PBE+D3(BJ) predicts that ordered Mg0.25Cd0.75O (space group P3m1, trigonal) has a volume of the unit cell of 123.8 Å³ and a number of atoms in the cell of 8.
RPBE gives B2 RuTi (space group Pm-3m) a volume of the conventional unit cell (2 atoms) of 29.76 Å³.
DFT-PBEsol gives CoV (space group P4/mmm, tetragonal) a unit cell volume (2 atoms) of 22.51 Å³.
DFT-PBEsol gives NiCu8 (space group I4/mmm) a unit cell volume (18 atoms) of 201.2 Å³ and a volume per atom of 11.18 Å³.
SevenNet-l3i5 (machine-learned potential) predicts that KAg2PO3S (space group Cm, monoclinic) has a unit cell volume (16 atoms) of 273.6 Å³.
DFT-PBE gives Ti3ZrO8 (space group P-4m2, tetragonal) a volume of the conventional unit cell of 126.2 Å³ and a number of formula units Z of 1.
r²SCAN+rVV10 gives beta-ThSiO4 a unit cell volume (Z = 4) of 295.7 Å³.
r²SCAN+rVV10 predicts that CdSnF6 (space group Pn-3) has a volume of the conventional unit cell (Z = 4) of 505.3 Å³.
DFT (r2SCAN) predicts that CaAl2O4 (space group P21/m, monoclinic) has a cell volume of 144.2 Å³ and a number of atoms in the cell of 14.
DFT (LDA) gives rock-salt YP (space group Fm-3m) a unit cell volume (Z = 4) of 171.8 Å³.
DFT (r2SCAN) predicts that Mo3AsP2 (space group R32, rhombohedral) has a cell volume (hexagonal axes) of 270.2 Å³ and a number of formula units Z of 3.
hybrid DFT (HSE06) gives pyrochlore Y2Pt2O7 a volume of the conventional unit cell (Z = 8) of 1043 Å³ and a volume per atom of 11.85 Å³.
DFT (r2SCAN) gives RbNaAl2Si2 (space group P4mm, tetragonal) a unit cell volume of 150.5 Å³, a number of formula units Z of 1 and a volume per atom of 25.08 Å³.
DFT (LDA) gives Hf (space group Fm-3m, cubic) a unit-cell volume (4 atoms) of 82.57 Å³.
DFT (r2SCAN) predicts that Mg2ScWS3O3 (space group P1) has a unit-cell volume (10 atoms) of 157.9 Å³.
PET-OMAD-S (machine-learned potential) gives orthorhombic ZnSnN2 (space group Pna21, orthorhombic) a unit cell volume (16 atoms) of 214.6 Å³.
PET-OMat-S (machine-learned potential) predicts that ordered Hf0.75Zr0.25O2 (space group Pmmm, orthorhombic) has a unit cell volume of 131.3 Å³ and a number of atoms in the cell of 12.
PET-OMat-S (machine-learned potential) predicts that La3FeBi (space group R3m, rhombohedral) has a cell volume (hexagonal axes) of 447.1 Å³ and a number of atoms in the cell of 15.
r²SCAN+rVV10 gives CuHgZnBr5 (space group C222, orthorhombic) a conventional cell volume of 903.4 Å³ and a number of formula units Z of 4.
r²SCAN+rVV10 predicts that Sr8BiSb5 (space group I-4) has a unit cell volume (28 atoms) of 991.2 Å³.
DFT (r2SCAN) gives In2AlS4 (space group Fd-3m, cubic) a cell volume V (Z = 8) of 1221 Å³.
DFT-PBEsol gives Ba2PdCuP2 (space group P-6m2, hexagonal) a cell volume of 138.1 Å³ and a number of atoms in the cell of 6.
r²SCAN+rVV10 gives CsNa2As (space group Pmmn, orthorhombic) a unit-cell volume of 264.9 Å³ and a number of formula units Z of 2.
HSE06+D3 gives La4FeSb2S10 (space group Pbcm) a volume of the conventional unit cell (68 atoms) of 1455 Å³.
PET-MAD (a learned potential that was trained on r²SCAN), at its own relaxed structure and not DFT's predicts that Ruddlesden-Popper Sr2TiO4 (space group I4/mmm, tetragonal) has a volume of the unit cell (Z = 2) of 190.8 Å³.
SevenNet-l3i5 (machine-learned potential) predicts that cubic K3Bi (space group Fm-3m, cubic) has a unit cell volume (16 atoms) of 665.0 Å³ and a volume per atom of 41.56 Å³.
DFT (r2SCAN) predicts that MnFeCo2Ni6 (space group P21/m, monoclinic) has a unit-cell volume of 220.1 Å³, a number of formula units Z of 2 and a volume per atom of 11.01 Å³.
r²SCAN-L gives LuCu3P2 (space group P-3m1, trigonal) a volume of the unit cell (Z = 1) of 88.29 Å³.
PET-OMat-S (machine-learned potential) predicts that Bi3SbS2Te4 (space group Cm, monoclinic) (remark: doubtful: it relaxed to a cell whose proportions differ from the given one's by over 8%) has a cell volume V (20 atoms) of 699.8 Å³ and a volume per atom of 34.99 Å³.
HSE12s predicts that CuZn2Ge (space group Pmm2, orthorhombic) has a volume of the conventional unit cell (Z = 1) of 61.45 Å³.
DFT (r2SCAN) gives Ru5Rh7 (space group R3m, rhombohedral) a cell volume (hexagonal axes) of 491.0 Å³ and a number of atoms in the cell of 36.
DFT (r2SCAN) predicts that Ba3TaNb4O15 (space group P4/mbm, tetragonal) has a unit-cell volume of 637.6 Å³ and a number of atoms in the cell of 46.